DFT results

Formula & Space group & Functional & Result \\
\hline
TaAl & No. 166 & PBE & conventional cell volume (hexagonal axes, 6 atoms) 104.2 Å³ \\
LiCuAg2ZrSe4 & No. 111 & SevenNet-0 (machine-learned potential) & unit cell volume (9 atoms) 226.1 Å³; volume per atom 25.13 Å³ \\
cubic double perovskite Ba2ZnWO6 & - & HSEsol & unit cell volume 520.4 Å³; number of atoms in the cell 40 \\
KNaLa2Ag(BO3)3 & No. 46 & r²SCAN & volume of the unit cell 894.9 Å³; number of atoms in the cell 68 \\
Pd2Au3Zn4 & C2/m & r²SCAN & conventional cell volume (Z = 2) 272.2 Å³; volume per atom 15.12 Å³ \\
Mg2WO5 & Cmcm & r²SCAN & conventional cell volume 383.0 Å³; number of formula units Z 4 \\
Cs4Ni3RhO8 & No. 38 & r²SCAN & volume of the conventional unit cell (Z = 2) 714.9 Å³; volume per atom 22.34 Å³ \\
defect stannite ZnIn2Se4 & - & r²SCAN+rVV10 & cell volume (14 atoms) 376.6 Å³; volume per atom 26.90 Å³ \\
PbZn4S4Te & No. 44 & HSE06 & cell volume V 480.9 Å³; number of formula units Z 2 \\
ScAgF4 & No. 14 & PBEsol & conventional cell volume (Z = 2) 173.3 Å³ \\
Li2TlBiO4 & No. 121 & r²SCAN & unit cell volume 210.2 Å³; number of atoms in the cell 16 \\
Ba2TiSe4 & No. 139 & PET-OMat-S (machine-learned potential) & unit cell volume 414.4 Å³; number of formula units Z 2 \\
MoRu & P-6m2 & r²SCAN & unit cell volume 29.05 Å³; number of formula units Z 1 \\
NbMnCo4 & No. 216 & r²SCAN & unit cell volume 297.4 Å³; number of atoms in the cell 24 \\
Be2P2O7 & No. 62 & r²SCAN & conventional cell volume (44 atoms) 485.8 Å³; volume per atom 11.04 Å³ \\
K2MgSnSe4 & I-42m & r²SCAN+rVV10 & unit cell volume (16 atoms) 439.8 Å³; volume per atom 27.49 Å³ \\